First-principles data

Compound	Symmetry	System	Method	Electronic heat capacity coefficient γ [mJ/(mol K²)]
HfMoSe2Te2	P-3m1	-	PBEsol+DMFT	4.158
Co3TiB2	P6/mmm, No. 191	-	PBEsol+DMFT	11.748
YNb2Al4	I4/mmm	-	PBEsol+DMFT	8.596
G-phase Al12Mn	-	-	PBEsol+DMFT	7.62
NbSiSe	P4/nmm	-	PBEsol+DMFT	3.303
TaTi8	I4/mmm, No. 139	-	PBEsol+DMFT	42.939
InCuIrTi	F-43m, No. 216	at the lattice parameters of ZrIrCuIn	PBEsol+DMFT	9.368
Al2Co4MoTa	P4/mmm, No. 123	-	PBEsol+DMFT	62.256